First-principles data

AlBa3 (Pnma)
functional: r2SCAN
number of interstitial electrons per formula unit: 0.27

Ba2RhZn (P63/mmc)
functional: r²SCAN+rVV10
number of interstitial electrons per formula unit: 0.13

MgCa8N4 (I4/m)
functional: r2SCAN
number of interstitial electrons per formula unit: 0.22

ZrSc3 (P-6m2)
functional: r2SCAN
number of interstitial electrons per formula unit: 0.21

La12Fe6Bi (Im-3)
functional: r2SCAN
number of interstitial electrons per formula unit: 0.39

AgRh3Ba8 (R-3m)
functional: r²SCAN+rVV10
number of interstitial electrons per formula unit: 0.16

Ca8N4S (F-43m)
functional: r2SCAN
number of interstitial electrons per formula unit: 0.95

Ba4SbN (C2/c)
functional: r²SCAN+rVV10
number of interstitial electrons per formula unit: 0.02